At the DFT (r2SCAN) level, CN2Ti6 in P4_2/mnm, No. 136 shows a unit cell volume (18 atoms) of 225.7 Å³.

According to DFT (r2SCAN), Cu7Mn in C2/m, No. 12 has a unit cell volume of 189.6 Å³ and a number of atoms in the cell of 16.